First-principles data

| compound | symmetry | theory | remark | result |
|---|---|---|---|---|
| PbCdSb₂ | I4̄2d | DFT (r2SCAN) | - | cell volume V 586.2 Å³; number of atoms in the cell 16; volume per atom 36.64 Å³ |
| Cd₂Hg₂SeSTe₂ | Pmm2 | DFT (LDA) | - | cell volume V (16 atoms) 473.3 Å³; volume per atom 29.58 Å³ |
| Fe2Co3PdPt | Cm | PET-OMat-S (machine-learned potential) | - | cell volume V 176.1 Å³; number of atoms in the cell 14 |
| Sr2Pd3CdBi4 | P-4m2 | PET-MAD-S 1.6 (machine-learned potential) | - | cell volume V (10 atoms) 265.2 Å³ |
| BiTiPb₂Se₆ | R3̄ | SevenNet-l3i5 (machine-learned potential) | - | cell volume V (hexagonal axes, Z = 3) 859.2 Å³; volume per atom 28.64 Å³ |
| ordered Cd₀.₈Hg₀.₂Se | I4̄ | DFT-PBE | - | cell volume V 610.7 Å³; number of atoms in the cell 20 |
| C₁₄H₈Hg₂I₄S₆ | P1̄ | r²SCAN+D3(BJ) | - | cell volume V (Z = 1) 613.9 Å³ |
| AlV₂ | Fmmm | DFT (r2SCAN) | - | cell volume V 166.6 Å³; number of atoms in the cell 12; volume per atom 13.88 Å³ |
| BiInAu₃ | P3m1 | DFT (r2SCAN) | - | cell volume V 116.1 Å³; number of atoms in the cell 5; volume per atom 23.21 Å³ |
| GaRuLa₂O₆ | P4/mmm | DFT-PBEsol | - | cell volume V (Z = 1) 118.3 Å³ |
| TlSeS | C2/c | r²SCAN+rVV10 | - | cell volume V (24 atoms) 664.3 Å³; volume per atom 27.68 Å³ |
| TiCaLi₂O₄ | Pnma | DFT (r2SCAN) | - | cell volume V (Z = 4) 373.1 Å³ |
| In₂CdO₄ | P4̄2m | MACE-MPA-0 (machine-learned potential) | - | cell volume V 126.5 Å³; number of formula units Z 1 |
| SiWO₅ | Pm | CHGNet 0.3.0 (machine-learned potential) | - | cell volume V 95.75 Å³; number of formula units Z 1; volume per atom 13.68 Å³ |
| CsCl-type GaCo | - | DFT (r2SCAN) | - | cell volume V (Z = 1) 23.30 Å³; volume per atom 11.65 Å³ |
| Ta₆S | P1̄ | r²SCAN+rVV10 | - | cell volume V (14 atoms) 242.5 Å³ |
| Sn₂CoCu₃Ag₂ | Pm | PET-OMat-S (machine-learned potential) | - | cell volume V (8 atoms) 126.4 Å³ |
| TiZrPb₂O₆ | Fm3̄m | DFT (LDA) | - | cell volume V (40 atoms) 506.9 Å³; volume per atom 12.67 Å³ |
| KInP2 | P212121 | hybrid DFT (HSE06) | - | cell volume V (16 atoms) 455.5 Å³; volume per atom 28.47 Å³ |
| Y₃CBiN | P3̄m1 | DFT (r2SCAN) | - | cell volume V 240.0 Å³; number of atoms in the cell 12 |
| CoNiSi4 | P4/mmm | DFT (r2SCAN) | - | cell volume V 75.84 Å³; number of formula units Z 1; volume per atom 12.64 Å³ |
| Si₅GeSb₈ | Cc | PET-MAD-S 1.6 (machine-learned potential) | - | cell volume V 1692 Å³; number of formula units Z 4; volume per atom 30.22 Å³ |
| CdMgSeS | I4₁md | vdW-DF2 | - | cell volume V 360.4 Å³; number of atoms in the cell 16; volume per atom 22.52 Å³ |
| ordered Hf₀.₅Zr₀.₅O₂ | Pmmn | DFT (r2SCAN) | - | cell volume V 133.2 Å³; number of atoms in the cell 12; volume per atom 11.10 Å³ |
| Mn2Fe4Co | C2 | SevenNet-0 (machine-learned potential) | doubtful: it relaxed to a cell whose proportions differ from the given one's by over 8% | cell volume V 151.5 Å³; number of atoms in the cell 14; volume per atom 10.82 Å³ |
| TaTe₄ | P4/ncc | DFT (r2SCAN) | - | cell volume V (60 atoms) 1823 Å³; volume per atom 30.38 Å³ |
| BiSbS₃ | R3m | PBE+D3(BJ) | - | cell volume V (hexagonal axes, Z = 3) 367.1 Å³ |
| Ir₂Ni₅Fe₅ | C2/m | DFT (r2SCAN) | - | cell volume V 286.3 Å³; number of atoms in the cell 24; volume per atom 11.93 Å³ |
| Mn₂B | I4/mcm | hybrid DFT (HSE06) | - | cell volume V (12 atoms) 100.2 Å³ |
| Mn₃Nb₅ | Im3̄m | DFT (r2SCAN) | - | cell volume V 242.2 Å³; number of formula units Z 2 |
| Hf3CdB4Bi | P3m1 | DFT (r2SCAN) | - | cell volume V 132.1 Å³; number of formula units Z 1 |
| In₂AgY₂ | C2/m | DFT (r2SCAN) | - | cell volume V 511.2 Å³; number of atoms in the cell 20 |